Simulation summary

Formula, Functional, Valence band offset of Nb₂O₅ with respect to RuAl₂ [eV], Conduction band offset of Nb₂O₅ with respect to RuAl₂ [eV]
C2/c Nb2O5(100) on Fddd RuAl2(001), r²SCAN+rVV10 with HSE06 band edges, -3.88, -0.37